First-principles data

At the hybrid DFT (HSE06) level, Fr2Rb2Ag4TeSe3 (space group Cm) (remark: doubtful: it includes the strain energy of another functional's geometry) shows a FrRbAg$_2$Te$_2$–FrRbAg$_2$Se$_2$ mixing energy (P$\bar{3}$m1 endmembers as reference) of 6.247 meV atom⁻¹.